Q: What does r²SCAN+rVV10 give for rhombohedral MgSn3Se4 (R-3m)?
A: The rms displacement along one axis at 0 K (Mg) is 0.066 Å, the rms displacement along one axis at 0 K (Sn) is 0.046 Å and the rms displacement along one axis at 0 K (Se) is 0.047 Å.

Task: estimate the r²SCAN+rVV10 result for monoclinic C12H8CuI2N2O4 (P21/c).
Answer: energy above hull 254 meV/atom, cohesive energy 5.05 eV/atom, density 2.46 g/cm³ and formation energy with spin-orbit coupling -0.244 eV/atom

Task: estimate the r²SCAN+U result for AlV4O8 (R3m).
Answer: density 4.27 g/cm³ and energy above competing phases 120 meV/atom

Q: What does DFT-r2SCAN give for tetragonal CaYAlO4 (I4mm)?
A: The electron Frohlich coupling is 2.45, the electron polaron binding is 172 meV, the electron polaron mass is 0.98 m_e, the hole Frohlich coupling is 3.82, the hole polaron binding is 282 meV and the mean longitudinal polar phonon is 68 meV.